Simulation summary

formula & space group & case & theory & result \\
\hline
Ti2O(PO4)2 & P-1 & (010) surface, ending in half a plane of O over P, from the bulk band edges & DFT-HSE06 & E$_{vac}$ − E$_{VBM}$ 10.66 eV \\
Ca$_{2}$Rh$_{3}$Cu intermetallic & #166 & - & DFT-r2SCAN & N_3d(E$_{F}$) of Ca in states/(eV·Ca atom) 0.11; N_4d(E$_{F}$) of Rh in states/(eV·Rh atom) 1.05; N_3d(E$_{F}$) of Cu in states/(eV·Cu atom) 0.18 \\
BeHgGe2As4 & I-42m & - & PET-MAD-S 1.6 (machine-learned potential) & lowest optical-branch frequency at the BZ center (negative for an imaginary mode) 56.28 cm^-1 \\
Cr$_{2}$Zn intermetallic & #139 & lattice parameters set to Cr$_{2}$Al values & optB86b-vdW & computed electronic band gap 0.00 eV \\
Mn$_{3}$O$_{2}$F$_{4}$ & #5 & - & DFT-HSE06 & computed electronic band gap 0.96 eV \\
LaPrSc2Pt4Ge4 & C2/m & - & MACE-MPA-0 (machine-learned potential) & K$_{0}$ 100 GPa \\
Rb$_{2}$Y$_{3}$BO$_{4}$N$_{2}$ & #166 & - & PBEsol, at the ground state's structure & estimated energy of the trivalent cerium 5d state below the bottom of the conduction band 0.49 eV \\
TlNCl & #71 & - & r2SCAN+rVV10 & conduction-band effective mass along b 1.3 m_0; electron m* (∥ a) 1.3 m_0 \\